Simulation summary

According to DFT-r2SCAN, tetragonal CaGa3Zn4 (P4/mmm) has a Bader volume averaged over Ca sites of 14.4 Å^3, a Bader volume averaged over Zn sites of 17.3 Å^3 and a Bader volume averaged over Ga sites of 20.6 Å^3.
According to r2SCAN+rVV10, orthorhombic N2PbS2 (P212121) has a Bader volume averaged over Pb sites of 25.0 Å^3, a Bader volume averaged over N sites of 15.1 Å^3 and a Bader volume averaged over S sites of 21.5 Å^3.
At the r2SCAN+rVV10 level, KPaCl6 (C2/m) shows a Bader volume averaged over K sites of 23.4 Å^3, a Bader volume averaged over Pa sites of 17.5 Å^3 and a Bader volume averaged over Cl sites of 34.3 Å^3.
At the DFT-r2SCAN level, orthorhombic Ir2La7Te2 (Imm2) shows a Bader volume averaged over La sites of 27.7 Å^3, a Bader volume averaged over Ir sites of 35.9 Å^3 and a Bader volume averaged over Te sites of 41.2 Å^3.
According to DFT-r2SCAN, V6Ga5 (P63/mmc) has a Bader volume averaged over V sites of 11.8 Å^3 and a Bader volume averaged over Ga sites of 17.4 Å^3.
At the DFT-r2SCAN level, hexagonal HfInPt (P-62c) shows a Bader volume averaged over Hf sites of 14.4 Å^3, a Bader volume averaged over Pt sites of 24.7 Å^3 and a Bader volume averaged over In sites of 18.3 Å^3.
At the DFT-r2SCAN level, monoclinic BBiO5Ti (C2/c) shows a Bader volume averaged over Bi sites of 16.7 Å^3, a Bader volume averaged over Ti sites of 6.8 Å^3, a Bader volume averaged over B sites of 1.3 Å^3 and a Bader volume averaged over O sites of 12.3 Å^3.
According to DFT-r2SCAN, tetragonal Au2Pd5Y (I4/mmm) has a Bader volume averaged over Y sites of 13.0 Å^3, a Bader volume averaged over Pd sites of 17.1 Å^3 and a Bader volume averaged over Au sites of 17.6 Å^3.
At the r2SCAN+U+rVV10 level, CuC2O4·3H2O (Pcca) shows a Bader volume averaged over Cu sites of 9.4 Å^3, a Bader volume averaged over H sites of 1.7 Å^3, a Bader volume averaged over C sites of 4.4 Å^3 and a Bader volume averaged over O sites of 16.2 Å^3.
At the DFT-r2SCAN level, Sc2O2(SeO3) (P21/c) shows a Bader volume averaged over Sc sites of 8.6 Å^3, a Bader volume averaged over Se sites of 15.7 Å^3 and a Bader volume averaged over O sites of 14.9 Å^3.
At the DFT-r2SCAN level, hexagonal Ga2In3NiY3 (P-62m) shows a Bader volume averaged over Y sites of 16.8 Å^3, a Bader volume averaged over Ni sites of 18.7 Å^3, a Bader volume averaged over In sites of 24.3 Å^3 and a Bader volume averaged over Ga sites of 25.9 Å^3.
At the r2SCAN+rVV10 level, monoclinic MnTe3Y (P21/m) shows a Bader volume averaged over Y sites of 16.4 Å^3, a Bader volume averaged over Mn sites of 13.4 Å^3 and a Bader volume averaged over Te sites of 37.0 Å^3.
At the DFT-r2SCAN level, Ni2PtAl3 (P4/mmm) shows a Bader volume averaged over Ni sites of 17.8 Å^3, a Bader volume averaged over Pt sites of 23.1 Å^3 and a Bader volume averaged over Al sites of 5.7 Å^3.
According to DFT-r2SCAN, monoclinic AgGeO5Ta (C2/c) has a Bader volume averaged over Ag sites of 18.9 Å^3, a Bader volume averaged over Ge sites of 7.8 Å^3, a Bader volume averaged over Ta sites of 8.9 Å^3 and a Bader volume averaged over O sites of 13.9 Å^3.
At the DFT-r2SCAN level, triclinic Ag2GeNiS4 (P1) shows a Bader volume averaged over Ag sites of 21.3 Å^3, a Bader volume averaged over Ni sites of 13.0 Å^3, a Bader volume averaged over Ge sites of 13.2 Å^3 and a Bader volume averaged over S sites of 24.4 Å^3.
At the DFT-r2SCAN level, Sr2Rh4InAs3 (P-4m2) shows a Bader volume averaged over Sr sites of 17.4 Å^3, a Bader volume averaged over Rh sites of 20.2 Å^3, a Bader volume averaged over In sites of 18.1 Å^3 and a Bader volume averaged over As sites of 19.7 Å^3.
According to DFT-r2SCAN, orthorhombic ordered Ba0.5Ca0.5Si (Amm2) has a Bader volume averaged over Ba sites of 29.7 Å^3, a Bader volume averaged over Ca sites of 16.7 Å^3 and a Bader volume averaged over Si sites of 33.4 Å^3.
According to DFT-r2SCAN, orthorhombic GaS6Sc3 (Cmc21) has a Bader volume averaged over Sc sites of 10.5 Å^3, a Bader volume averaged over Ga sites of 12.4 Å^3 and a Bader volume averaged over S sites of 25.9 Å^3.
According to DFT-r2SCAN, YRh4CuGa2 (P4/mmm) has a Bader volume averaged over Y sites of 12.3 Å^3, a Bader volume averaged over Rh sites of 17.3 Å^3, a Bader volume averaged over Cu sites of 10.9 Å^3 and a Bader volume averaged over Ga sites of 12.6 Å^3.
According to r2SCAN+rVV10, rhombohedral Ba3CeS6Zr (R-3c) has a Bader volume averaged over Ba sites of 26.5 Å^3, a Bader volume averaged over Ce sites of 22.2 Å^3, a Bader volume averaged over Zr sites of 13.0 Å^3 and a Bader volume averaged over S sites of 30.5 Å^3.
According to DFT-r2SCAN, Rb2In4O7 (P-31m) has a Bader volume averaged over Rb sites of 23.1 Å^3, a Bader volume averaged over In sites of 13.0 Å^3 and a Bader volume averaged over O sites of 15.0 Å^3.
At the DFT-r2SCAN level, tetragonal Ca2Ga3Pt4Ti (P-4m2) shows a Bader volume averaged over Ca sites of 13.4 Å^3, a Bader volume averaged over Ti sites of 11.1 Å^3, a Bader volume averaged over Pt sites of 25.9 Å^3 and a Bader volume averaged over Ga sites of 15.1 Å^3.
At the DFT-r2SCAN level, monoclinic C2GeSe3Y6 (C2/m) shows a Bader volume averaged over Y sites of 15.2 Å^3, a Bader volume averaged over Ge sites of 31.6 Å^3, a Bader volume averaged over C sites of 22.7 Å^3 and a Bader volume averaged over Se sites of 31.4 Å^3.
According to DFT-r2SCAN, Sr3ZnAl4 (Pmmn) has a Bader volume averaged over Sr sites of 22.7 Å^3, a Bader volume averaged over Zn sites of 28.0 Å^3 and a Bader volume averaged over Al sites of 32.1 Å^3.